At the r²SCAN with HSE06 band edges level, C on O's site in Ag2Mo2O7 (P-1) (site 2i at 0.14 0.75 0.84) shows a (4+/3+) CTL above the VBM of 1.46 eV, a (4+/3+) CTL below the CBM of 1.62 eV, a (3+/+) CTL above the VBM of 1.51 eV, a (3+/+) CTL below the CBM of 1.57 eV, a (-/2-) CTL above the VBM of 2.18 eV and a (-/2-) CTL below the CBM of 0.91 eV. At the r²SCAN level, Sn-119 Mossbauer data on Sn4Cu3IrSr2 (P-4m2) shows a site-averaged isomer shift δ_IS (CaSnO3 or SnO2 reference) of 1.86 mm/s. At the r²SCAN level, MoW3 (Immm) shows an unscreened plasma energy ħω_pl of 7.5 eV, an rms electron speed at E_F of 0.91 ×10⁶ m/s, a logarithmic average phonon frequency ω_log of 20 meV, a ħω̄_2 of 22 meV, an electron-phonon coupling constant λ times mean square phonon energy of 140 meV² and a phonon energy at which the cumulative electron-phonon coupling λ(ω) reaches half its total of 21 meV. At the r²SCAN with HSE06 band edges level, an O-site vacancy in Ga7InO12 (P-1) (lattice site 2i, frac. coords [0.06, 0.27, 0.04]) (remark: further charges may be stable) shows a no-phonon line energy for hole trapping by the defect in charge state 0 of 2.27 eV, a Franck–Condon shift for hole capture at charge 0 of 1.08 eV, an average phonon energy for hole capture in charge state 0 of 44 meV, a lower bound to the Huang-Rhys S factor for hole capture at a centre in charge state 0 of 24.4, a classical hole capture barrier (q = 0) of 0.33 eV and a luminescence band maximum for radiative capture of a hole by the defect with charge 0 of 1.19 eV. At the r²SCAN+rVV10 level, PbSe(111) [Fm-3m] covered by Mg2Ge(111) [Fm-3m] shows a work of separation of 0.859 J m-2, a shortest interatomic distance across the interface of 2.64 Å and an interface dipole Δ of -0.389 eV. At the r²SCAN+rVV10 level, Mo3Rb2As3 (P-6m2) shows a R at λ = 450 nm of 43 %, a R at λ = 550 nm of 45 %, a R at λ = 633 nm of 40 % and a R at λ = 650 nm of 38 %. At the r²SCAN level, SrBaKRbCl6 (R3) shows a frequency of the lowest Γ-point optical mode (negative values denote imaginary frequencies) of 56.14 cm-1, a ⟨ε_∞⟩ of 2.348, a zero-frequency electronic refractive index (directional average) of 1.532 and a double refraction (n_e − n_o) of -0.009. According to r²SCAN, AgLa3 (P4/mmm) has a resistivity–mean free path product in the basal plane of 9.989 10⁻¹⁶ Ω m² and a (ρλ)_c of 15.74 10⁻¹⁶ Ω m². According to r²SCAN+rVV10, AmCuBaSe3 (Cmcm) has a magnetic moment at the Cu site of -0.08 μ_B and a magnetic moment at the Am site of 6.00 μ_B. At the r²SCAN with HSE06 band edges level, substitutional Nb on the Zr site in m-zirconia shows a FWHM at room temperature of the luminescence from hole capture by a centre of charge 0 of 0.62 eV. According to r²SCAN+rVV10 shifted to the HSE06 gap, UHSeS (R3m) has a computed absorption edge offset above E_g of 0.00 eV, a photon energy hν at the 10 per micron onset of direct absorption of 1.90 eV, an α_dir(589 nm) of 27 per μm and a maximum theoretical PV efficiency for a 0.5-micrometer-thick absorber (direct absorption only) of 25.0 %. According to r²SCAN + spin-orbit coupling, AgP3Se6 (C2) (remark: The undoped crystal's own electrons and holes change the coefficient by 10 μV/K or more up to 10¹⁸ per cm³ at 900 K, and the second set's often at heavier doping and lower temperature too. Those values hang on the gap, and on giving electrons and holes the same relaxation time. r2SCAN usually makes a gap too narrow. HSE06 gives these bands a gap of 1.38 eV) has an intrinsic thermopower at 600 K of -14 μV K⁻¹ and an intrinsic thermopower at 900 K of -12 μV K⁻¹. According to r²SCAN, Pt3DyB (P4mm) has a formation energy from the elements of -1.03 eV/atom. At the r²SCAN with HSE06 band edges level, interstitial O in AgMoO2(PO4) (P21/c) shows a number of unpaired spins in charge state +1 of 1, a number of unpaired spins in charge state 0 of 0.00 and a number of unpaired spins in charge state -2 of 0.00. At the r²SCAN level, AgPtW (P2/m) shows a bulk elastic modulus of 206 GPa. At the r²SCAN level, ZrCrCuS4 (P2) shows a critical temperature for antiferromagnetic order of 44 K, a magnetic transition temperature (MFA) of 85 K, a paramagnetic Curie temperature θ_p of 67 K, a spin-wave bandwidth of 22 meV, a spin-wave velocity v_sw (maximum) of 2.6 km/s and a lowest magnon propagation speed of 0.83 km/s.